tetragonal O8 Sn1 Zr3 (I-42m) by r2SCAN -> magnetic moment 0.00 μB per formula unit
monoclinic Ba3 Bi1 O9 Ru2 (C2/c) by r2SCAN -> net magnetic moment per formula unit 0.00 μB
orthorhombic Hf16 N16 Sc7 Ti1 (Fmmm) by r2SCAN -> total spin moment per formula unit 0.00 μB
cubic Hf1 Rh3 (Pm-3m) by BLYP -> total magnetic moment 0.00 μB/formula unit
orthorhombic Ga2 Nd2 O7 Sr1 (Cmcm) by r2SCAN (remark: 4f moments left out) -> magnetic moment 0.00 μB/formula unit
trigonal Li2 P1 Se3 (P-31m) by PBE -> total spin moment per formula unit 0.00 μB
α-Hg2Te2O7 by r2SCAN -> total magnetic moment per formula unit 0.00 μB
orthorhombic Fe2 Pd6 V1 (Fmmm) by r2SCAN -> total magnetic moment 5.7 μB/formula unit
Co3Ag (Pmmn) by PBEsol (remark: another spin order may be lower) -> total magnetic moment 5.13 μB/formula unit
orthorhombic K2 Mn1 Se2 (Ibam) by PBEsol (remark: not the ground state) -> net moment 5.0 μB/formula unit
cubic Be1 Ga1 Ir2 (Fm-3m) by r2SCAN -> magnetic moment 0.00 μB per formula unit
Mn2BiCl (P4mm) by vdW-DF-cx -> net magnetic moment per formula unit 0.00 μB
tetragonal Au1 Cs2 N3 (P4/mmm) by r2SCAN+rVV10 -> total magnetic moment 0.00 μB per formula unit
AgBeAlTe3 (Cc) by HSE06 -> net magnetic moment 0.00 μB per formula unit
cubic Co3 Li1 O12 Pt4 (Im-3) by r2SCAN (remark: another spin order may be lower) -> magnetic moment per formula unit 2.68 μB
rhombohedral Fe3 O8 Zn3 (R-3m) by r2SCAN+U -> net magnetic moment 4.1 μB per formula unit
triclinic Cu1 Fe2 O12 V3 (P-1) by r2SCAN+U -> total spin moment 0.00 μB per formula unit
monoclinic Ca1 Fe4 La3 O12 (Pm) by r2SCAN -> total spin moment 0.00 μB per formula unit
ScTiSb (I4/mmm) by r2SCAN+rVV10 -> magnetic moment 0.00 μB per formula unit
Mg3Hf5N8 (R-3m) by r2SCAN -> magnetic moment per formula unit 0.00 μB
orthorhombic Au2 Ca3 Ge3 (Cmcm) by r2SCAN -> total magnetic moment 0.00 μB per formula unit
monoclinic Ba1 Te4 Ti2 (C2/m) by r2SCAN (remark: the magnetic order is undecided) -> net moment 2.00 μB per formula unit
tetragonal Ni8 W1 (I4/mmm) by r2SCAN+rVV10 -> total magnetic moment 1.60 μB/formula unit
BaSm2PtO5 (P4/mbm) by r2SCAN (remark: 4f moments left out) -> total magnetic moment 0.00 μB/formula unit